Simulation summary

Compound  Space group  Method  Remark  Result
matlockite-type barium chloride fluoride  P4/nmm  r2SCAN  -  cell volume V 140.5 Å³; number of formula units Z 2
β-gallium(III) oxide  C2/m  PBEsol  -  cell volume V 211.4 Å³; number of formula units Z 4
zinc aluminum selenide  P-42m  LDA  -  cell volume V (Z = 1) 160.8 Å³
mercuric telluride  Cmcm  r2SCAN+D4  -  cell volume V (Z = 4) 230.6 Å³
ScTiCu4In2  I4mm  PBEsol  -  cell volume V 498.6 Å³; number of formula units Z 4; volume per atom 15.58 Å³
K2CdSnO4  I-4  MACE-MPA-0 (machine-learned potential)  doubtful: it relaxed to a cell whose proportions differ from the given one's by over 8%  cell volume V 310.7 Å³; number of formula units Z 2
NaKTl2Br4  Cmmm  MACE-MPA-0 (machine-learned potential)  -  cell volume V 581.2 Å³; number of atoms in the cell 16
Fe2PdNiB2  Cm  PET-OMat-S (machine-learned potential)  -  cell volume V (24 atoms) 235.2 Å³
MgZnO2  P-6m2  MACE-MPA-0+D3(BJ) (machine-learned potential)  -  cell volume V 45.10 Å³; number of formula units Z 1
In4P2AsSb  R3m  PET-OMat-S (machine-learned potential)  -  cell volume V (hexagonal axes, 24 atoms) 711.1 Å³
LiHgPS4  I-4  r2SCAN+rVV10  -  cell volume V (Z = 2) 296.9 Å³
BaSc2O2  I4/mmm  HSE06  -  cell volume V (Z = 2) 244.8 Å³
MnNiSi  P63/mmc  r2SCAN  doubtful  cell volume V 71.98 Å³; number of atoms in the cell 6
SrPt2Sb2  P4/nmm  r2SCAN  -  cell volume V 234.1 Å³; number of atoms in the cell 10
Hf6Ge2B  P-62m  r2SCAN  -  cell volume V (Z = 1) 163.8 Å³
CuAl2SiTe6  P2/m  r2SCAN+rVV10  -  cell volume V (80 atoms) 2416 Å³
Y2InGaN4  Amm2  PET-MAD-S 1.6 (machine-learned potential)  -  cell volume V 252.1 Å³; number of formula units Z 2
ZrPd6In  P4/mmm  PET-OMat-S (machine-learned potential)  -  cell volume V 131.2 Å³; number of atoms in the cell 8
Li2CdOCl2  Cmc21  r2SCAN  -  cell volume V (Z = 4) 441.1 Å³
Ag2Li2Ta3NbO12  R3  SevenNet-0 (machine-learned potential)  -  cell volume V (hexagonal axes) 719.4 Å³; number of formula units Z 3; volume per atom 11.99 Å³
Al4CN2S  I-42m  r2SCAN  -  cell volume V 201.3 Å³; number of atoms in the cell 16; volume per atom 12.58 Å³
MgGaSiN3  Cc  PBEsol  -  cell volume V (24 atoms) 261.4 Å³; volume per atom 10.89 Å³
Mn4AlFeCo2C8  C2  r2SCAN  doubtful  cell volume V (32 atoms) 328.1 Å³
zincblende gallium(III) phosphide  -  revPBE  -  cell volume V 170.2 Å³; number of formula units Z 4